Simulation summary

At the r2SCAN+rVV10 level, intermetallic PdAu5Zn4 (space group Cmmm, No. 65) shows a cell volume V (20 atoms) of 308.1 Å³ and a volume per atom of 15.40 Å³. According to DFT (r2SCAN), tin (space group C2/m, No. 12) has a cell volume V (12 atoms) of 454.2 Å³. At the DFT (r2SCAN) level, Na2BiO3 (space group C2/c) shows a cell volume V of 319.7 Å³ and a number of atoms in the cell of 24. At the DFT (PBEsol) level, Ir6Pb5Ge (space group R32) shows a cell volume V (hexagonal axes) of 717.7 Å³, a number of atoms in the cell of 36 and a volume per atom of 19.93 Å³. According to DFT (PBEsol), Ga7AlIn2Au6Ca4 (space group I-42m, No. 121) has a cell volume V of 814.3 Å³ and a number of formula units Z of 2. According to r2SCAN+rVV10, Cs4HBr2F (space group P2/m) has a cell volume V (8 atoms) of 292.4 Å³ and a volume per atom of 36.55 Å³. At the DFT (r2SCAN) level, Cd4SSe2Te (space group Cm, No. 8) shows a cell volume V of 471.1 Å³ and a number of formula units Z of 2. At the DFT (r2SCAN) level, lanthanum iron germanide (LaFe3Ge) (space group P4/nmm, No. 129) shows a cell volume V of 176.9 Å³ and a number of atoms in the cell of 10. At the DFT (r2SCAN) level, intermetallic NiPt4Ag (space group P4/mmm, No. 123) shows a cell volume V of 89.10 Å³ and a number of formula units Z of 1. According to optB88-vdW, Hf2PtTe6 (space group P-3m1) has a cell volume V of 275.3 Å³, a number of formula units Z of 1 and a volume per atom of 30.59 Å³. According to DFT (PBEsol), lanthanum aluminum selenide (LaAlSe3) (space group R-3c, No. 167) has a cell volume V (hexagonal axes, 30 atoms) of 698.4 Å³. According to DFT (r2SCAN), α-Zn2BaAs2 has a cell volume V of 463.2 Å³, a number of atoms in the cell of 20 and a volume per atom of 23.16 Å³. According to DFT (r2SCAN), europium nickel silicide (EuNi2Si2) (space group I4/mmm, No. 139) has a cell volume V (Z = 2) of 155.5 Å³. According to DFT (r2SCAN), tantalum indium carbide (Ta7In2C6) (space group P-3m1, No. 164) has a cell volume V of 196.6 Å³, a number of formula units Z of 1 and a volume per atom of 13.11 Å³. According to PBE+D3(BJ), BiSbTe3 (space group C2/m) has a cell volume V of 648.0 Å³ and a number of atoms in the cell of 20. At the r2SCAN+U level, manganese tungsten molybdenum oxide (MnWMoO7) (space group R3, No. 146) shows a cell volume V (hexagonal axes) of 596.1 Å³ and a number of atoms in the cell of 30. At the SevenNet-l3i5 (machine-learned potential) level, intermetallic CaAuZn (space group Pnma, No. 62) shows a cell volume V (12 atoms) of 262.2 Å³. According to PBE+D3(BJ), In4NSb3 (space group P3m1) has a cell volume V (Z = 1) of 241.7 Å³. At the PET-OMat-S (machine-learned potential) level, Pb3CdTe4 (space group C2/m) shows a cell volume V (16 atoms) of 539.8 Å³. At the DFT (r2SCAN) level, ZrHfCa2SbP3 (space group Pm, No. 6) shows a cell volume V of 182.3 Å³ and a number of formula units Z of 1. According to DFT (r2SCAN), silver tin phosphide (Ag2SnP2) (space group P-3m1, No. 164) has a cell volume V of 98.03 Å³, a number of formula units Z of 1 and a volume per atom of 19.61 Å³. At the DFT (PBEsol) level, intermetallic MnPt2 (space group Immm, No. 71) (remark: not the ground state) shows a cell volume V of 85.80 Å³ and a number of atoms in the cell of 6. According to DFT (r2SCAN), CsCl-type ZnZr has a cell volume V of 36.70 Å³ and a number of atoms in the cell of 2. According to r2SCAN+rVV10, rubidium tetraborate (space group Fdd2, No. 43) has a cell volume V (104 atoms) of 1343 Å³ and a volume per atom of 12.91 Å³.